First-principles data

HgIn2Te2 [P2_1/m] was studied in r²SCAN+rVV10, where its unit cell volume (Z = 2) equals 301.5 Å³.
Ga3AlP3As [R3m] was studied in GGA-PBEsol, where its unit cell volume (hexagonal axes) equals 498.8 Å³ and its number of atoms in the cell equals 24.
Within GGA-PBE, AuCu3Sn4 [C2/m] is found to have a unit cell volume of 335.0 Å³ and a number of atoms in the cell of 16.
CsRb2InI6 [R3] was studied in PET-MAD-S 1.6+D3(BJ) (machine-learned potential), where its unit cell volume (hexagonal axes, Z = 3) equals 1483 Å³.
LaZnAl [Imm2] was studied in SevenNet-0 (machine-learned potential), where its unit cell volume (12 atoms) equals 281.7 Å³ and its volume per atom equals 23.48 Å³.
Within PET-OMAD-S (machine-learned potential), Ag2HgGeTe3S [P1] is found to have a unit cell volume of 231.0 Å³, a number of formula units Z of 1 and a volume per atom of 28.88 Å³.
Within r²SCAN, LiCd4F10 [C2/m] is found to have a unit cell volume (30 atoms) of 371.4 Å³ and a volume per atom of 12.38 Å³.
Cs2CdGe3S8 [P212121] was studied in vdW-DF3-opt2, where its unit cell volume equals 1544 Å³ and its number of formula units Z equals 4.
Rh2PtInB [P4/mmm] was studied in GGA-PBEsol, where its unit cell volume (5 atoms) equals 70.17 Å³ and its volume per atom equals 14.03 Å³.
Ca3HfZr2N6 [C2/m] was studied in r²SCAN, where its unit cell volume (24 atoms) equals 316.3 Å³.
FePt4 [C2/m] was studied in HSE (remark: doubtful), where its unit cell volume equals 148.1 Å³, its number of formula units Z equals 2 and its volume per atom equals 14.81 Å³.
Within r²SCAN, YCu3As2 [P-3m1] is found to have a unit cell volume of 97.26 Å³ and a number of formula units Z of 1.